First-principles data

Calculations on rhombohedral Ti₂CdZnO₆ (space group R3, no. 146) ((1,1) superlattice) with HSE06 hybrid DFT yield a calculated energy gap of 4.5 eV.
With HSE06 hybrid DFT, we obtain for orthorhombic IrNiCuS₄ (space group Imma, no. 74) a calculated energy gap of 0.0 eV.
Calculations on monoclinic CuSe₃O₉ (space group Cc, no. 9) with r2SCAN meta-GGA yield a magnetization of 0.058 T.
With r2SCAN meta-GGA, we obtain for tetragonal Ga₃IrRu₂ (space group P4/mmm, no. 123) a λ at the reflectance dip of 660 nm and a dip reflectance of 35 %.
With r2SCAN meta-GGA, we obtain for tetragonal PtCoSc₂ (space group P4/mmm, no. 123) a N_3d(EF) of Sc in states/(eV·Sc atom) of 0.36, a N_3d(EF) of Co in states/(eV·Co atom) of 0.12 and a N_5d(EF) of Pt in states/(eV·Pt atom) of 0.15.
Calculations on ErNbSi (space group I4/mmm) with r2SCAN meta-GGA (remark: 4f moments left out) yield a maximum local moment m_max of 0.15 μ_B, a magnetization of 0.00 T, an abs(P(EF)) of 0.00 % and an energy by which FM order is favored over the best competing order of -11 meV per magnetic atom.
Calculations on ZnSiAs₂(101) grown on AgGaS₂(101) with r²SCAN+rVV10 yield a W_sep of 1.07 J m⁻² and a closest atomic contact across the interface of 2.30 Å.
Calculations on a TiSb₂(101) contact to Ba₃V₂O₈(011̄5) with r²SCAN+rVV10 with HSE06 band edges (remark: this method failed a lab check: a barrier's change between two metals on one substrate) yield an electron Schottky barrier of 0.883 eV and a hole Schottky barrier of 4.46 eV.
Calculations on Ca3Au9Si2 (space group Pnnm) with r2SCAN meta-GGA yield an electric field gradient (EFG) Vzz at silicon nuclei of 1.31 ×10²¹ V/m².
With r²SCAN+rVV10, we obtain for orthorhombic MgBa₂AsP (space group Cmc2₁, no. 36) a formation energy from the elements of -1.2 eV per atom.
Calculations on tetragonal Rh₄TbB₄ (space group P4₂/nmc, no. 137) with r2SCAN meta-GGA yield an unscreened intraband plasma energy of 3.71 eV, a minimum unscreened plasma energy over polarizations of 3.07 eV, a plasmonic quality factor −ε1/ε2 at 633 nm of 0.01, a solar-weighted absorptance of an optically thick sample of 43 %, a visible light transmittance of a 10 nm film of 24 % and an average interband ε₂ between 800 and 2500 nm of 32.
With HSE06 hybrid DFT, we obtain for monoclinic TiCu₂Li₂Te₄ (space group C2/m, no. 12) a max abs(m) in Ti atomic spheres of 0.34 μ_B.
With HSE06 hybrid DFT, we obtain for interstitial H in La3Ga5SnO14 (space group P321) (remark: By its imaginary polar vibration the perfect crystal would distort at 0 K, and these numbers are for the undistorted form) a transition level ε(+/-) measured from the VBM of 4.00 eV and a transition level ε(+/-) measured down from the CBM of 1.18 eV.
Calculations on cubic AgCa₃O₄ (space group Pm3̄m, no. 221) with r2SCAN meta-GGA yield an electric field gradient (EFG) Vzz at silver nuclei of 0.00 ×10²¹ V/m², an electric field gradient (EFG) Vzz at calcium nuclei of -0.27 ×10²¹ V/m², an EFG asymmetry (Ca) of 0.00, a Ca NQCC (absolute value) of 0.266 MHz and a Ca NQR frequency ν_NQR (highest line) of 0.057 MHz.
With r2SCAN meta-GGA, we obtain for orthorhombic Cu₃LiO₂ (space group Ibam, no. 72) an energy above hull (E_hull) of 13 meV/atom, a cohesive energy of 4.06 eV per atom and a mass per unit volume of 5.81 g/cm3.
Calculations on La as a dilute alloying solute in B20 cobalt monosilicide with r2SCAN meta-GGA (remark: it replaces Si) yield a ΔH_sol at saturation of 6.38 eV and a misfit volume ΔV of 19.6 Å³ per solute atom.